[r2SCAN+U+rVV10] CsHgVBr6 [C2, No. 5]: net moment m per formula unit = 0.00 μB
[r²SCAN] HfZr3C4 [P-6m2, No. 187]: net magnetic moment = 0.00 μB per formula unit
[HSE06] Sr3Ga3N5 [P-1, No. 2]: total spin moment = 0.00 μB per formula unit
[LDA] Sr3ZnFe2O6 [P4/mmm] (remark: another spin order may be lower): magnetic moment = 5.30 μB per formula unit
[HSE06] Mg2AsI5Br2 [P-1, No. 2]: magnetic moment = 0.00 μB/formula unit
[GGA-PBEsol] Eu2GeAs2 [Cmc21] (remark: another spin order may be lower): net moment = 13.92 μB/formula unit
[GGA-PBEsol] gillespite-type SrCrSi4O10 (remark: other calculations of this phase find no net moment): total spin moment = 4.0 μB/formula unit
[GGA-PBEsol] CsTiF4 [P4/mmm, No. 123] (remark: the magnetic order is undecided): net magnetic moment = 1.00 μB/formula unit
[HSE06] LuNi7O12 [Im-3, No. 204]: total spin moment per formula unit = 7.00 μB
[GGA-PBEsol] ZnCCo3 [Pm-3m] (remark: other calculations of this phase find no net moment): net magnetic moment = 0.99 μB/formula unit
[r²SCAN] sodium aluminum molybdate [C2/c, No. 15]: net magnetic moment = 0.00 μB/formula unit
[r²SCAN] Ca7Mn16ZnAs16 [Cm, No. 8]: total magnetic moment = 0.00 μB per formula unit
[r²SCAN] Ru2BP [Pmn21, No. 31]: net magnetic moment = 0.00 μB per formula unit
[WC] MoIn2SbO8 [Cmmm, No. 65] (remark: other calculations of this phase find no net moment): net moment m per formula unit = 0.92 μB
[r2SCAN+rVV10] LaSbTe3 [P21, No. 4]: net magnetic moment = 0.00 μB/formula unit
[r2SCAN+U] MnFeOF3 [P-421m, No. 113]: magnetic moment = 0.00 μB per formula unit
[HSE06] magnesium hafnate [R3c, No. 161]: net moment m per formula unit = 0.00 μB
[r²SCAN] Na2Mn2AsSb [P4mm] (remark: not the ground state): net magnetisation = 7.31 μB per formula unit
[r²SCAN] SrEu2Al6Ge6 [P-31m, No. 162] (remark: another spin order may be lower): total spin moment per formula unit = 13.82 μB
[LDA+U] copper titanate [P-1, No. 2]: total magnetic moment per formula unit = 0.49 μB
[MS-PBEl] TiSn2VSe3S5 [Pm, No. 6] (remark: another spin order may be lower): magnetic moment = 1.35 μB per formula unit
[revTPSS] Mo2VSe2Te4 [P3m1]: magnetic moment = 1.00 μB per formula unit
[LDA] Zr3Mn3Ge2Si [P-62m]: magnetic moment = 7.04 μB per formula unit
[r²SCAN] Ta2Ru4CuGe [P4/mmm, No. 123]: total spin moment per formula unit = 0.00 μB
[r2SCAN+U+rVV10] Ni10O9(OH)2 [P-3m1]: total magnetic moment = 0.00 μB/formula unit
[r²SCAN] LaCu2Al5 [Immm, No. 71]: total magnetic moment = 0.00 μB per formula unit
[r2SCAN+rVV10] K2Ge3O7 [P-421m, No. 113]: magnetic moment = 0.00 μB per formula unit
[GGA-PBEsol] Mn2NF2Cl [Pmmm, No. 47] (remark: not the ground state): magnetic moment = 6.32 μB/formula unit
[HSE06+D3(BJ)] ZrNb2MoS8 [Pmm2, No. 25] (remark: another spin order may be lower): net moment m per formula unit = 0.73 μB
[r2SCAN+U] Tl4WF6 [P4/mnc, No. 128]: net moment m per formula unit = 3.04 μB
[r²SCAN] Ca3RhBi3 [C2/m, No. 12]: magnetic moment = 0.00 μB per formula unit
[r²SCAN] HfNbC [P4/nmm, No. 129]: net magnetic moment = 0.00 μB/formula unit